Simulation summary

Na3RhPu3S8 (space group R-3m, rhombohedral) by r²SCAN → spin polarisation of the current 100 %